First-principles data

| compound | symmetry | theory | remark | result |
|---|---|---|---|---|
| Ge₆Se₇S₅ | P1 | MACE-MPA-0 (machine-learned potential) | doubtful: it relaxed to a cell whose proportions differ from the given one's by over 8% | unit-cell volume (18 atoms) 549.4 Å³ |
| Ge₄Se₃Te | P2₁/m | LDA | doubtful: it relaxed to a cell whose proportions differ from the given one's by over 8% | unit-cell volume 357.9 Å³; number of formula units Z 2 |
| In3GaAsSb3 | Pmm2 | PBE | - | unit-cell volume 265.2 Å³; number of atoms in the cell 8 |
| TiO₂ | Pnma | PBEsol | - | unit-cell volume 198.0 Å³; number of formula units Z 4 |
| rock-salt NbN | - | PBE | - | unit-cell volume 86.58 Å³; number of atoms in the cell 8 |
| Cs2PbF6 | Fm-3m | LDA | - | unit-cell volume (Z = 4) 706.9 Å³ |
| BiCoFeO₅ | Pbam | r2SCAN+U | - | unit-cell volume (32 atoms) 356.5 Å³ |
| Al₃O₄ | C2/m | r2SCAN | - | unit-cell volume 1599 Å³; number of formula units Z 22 |
| Al₄P₃As | P-4m2 | SevenNet-l3i5 (machine-learned potential) | - | unit-cell volume 171.2 Å³; number of formula units Z 1; volume per atom 21.40 Å³ |
| NaCl-type ZrAs | - | r2SCAN | - | unit-cell volume 162.9 Å³; number of formula units Z 4; volume per atom 20.36 Å³ |
| tetragonal Pb₃O₄ | - | vdW-DF2 | - | unit-cell volume (Z = 4) 586.9 Å³ |
| ScNi₂Si₃ | I4/mmm | r2SCAN | - | unit-cell volume 336.7 Å³; number of formula units Z 4 |
| lautite (CuAsS) | - | r2SCAN+rVV10 | - | unit-cell volume (12 atoms) 228.1 Å³ |
| Sr₃Pr₄O₉ | C2/m | r2SCAN | - | unit-cell volume 546.2 Å³; number of atoms in the cell 32 |
| PrMgGa | P-62m | r2SCAN | - | unit-cell volume 221.8 Å³; number of atoms in the cell 9 |
| Ca6Sn2O | Fm-3m | HSE06 | - | unit-cell volume 959.2 Å³; number of formula units Z 4 |
| InCu7O4 | C2/m | MACE-MPA-0 (machine-learned potential) | - | unit-cell volume 346.6 Å³; number of atoms in the cell 24 |
| K₄Ni₈Ga | C2/m | PBE | - | unit-cell volume (Z = 4) 987.5 Å³ |
| Cs₂BrClF₂ | Cmcm | r2SCAN | - | unit-cell volume 717.8 Å³; number of formula units Z 4 |
| NaIO3 | Cc | r2SCAN+rVV10 | - | unit-cell volume (20 atoms) 306.8 Å³ |
| SrZnSeO₅ | C2/c | PBEsol | - | unit-cell volume (Z = 4) 391.4 Å³ |
| Ba₂MgBi₂ | Cmc2₁ | PET-MAD-S 1.6 (machine-learned potential) | - | unit-cell volume 814.7 Å³; number of formula units Z 4 |
| SnSiC₂ | I-42d | PBE | - | unit-cell volume (16 atoms) 209.6 Å³ |
| MgZrSe₂ | P6₃/mmc | r2SCAN | - | unit-cell volume (Z = 2) 161.8 Å³ |
| ScGa | Pm-3m | r2SCAN | - | unit-cell volume (Z = 1) 37.24 Å³ |
| Ta₄MoS₁₀ | Cm | PBE+D3(BJ) | - | unit-cell volume (Z = 2) 551.8 Å³ |
| Mo₃Cu | Pm-3n | HSE06 | - | unit-cell volume 116.0 Å³; number of atoms in the cell 8 |
| Li2EuGeS4 | I-42m | PBE | - | unit-cell volume 332.5 Å³; number of atoms in the cell 16 |
| Sc₂BiSe | I4₁/amd | r2SCAN | - | unit-cell volume 382.1 Å³; number of atoms in the cell 16; volume per atom 23.88 Å³ |
| Sr₂LiO₂Br | R-3m | PBEsol | - | unit-cell volume (hexagonal axes) 386.1 Å³; number of formula units Z 3; volume per atom 21.45 Å³ |
| LiOH·H2O | C2/m | r2SCAN | - | unit-cell volume (24 atoms) 179.5 Å³ |
| Gd₃SiI₃ | I4₁32 | r2SCAN+rVV10 | - | unit-cell volume (56 atoms) 1779 Å³ |